DFT results

With r2SCAN+U+rVV10, we obtain for LiTl2MnCl5 (space group Cmc2_1, #36) a nearest neighbours (Li–Cl) of 2.28 Å, a nearest neighbours (Mn–Cl) of 2.48 Å and a nearest neighbours (Tl–Cl) of 3.05 Å.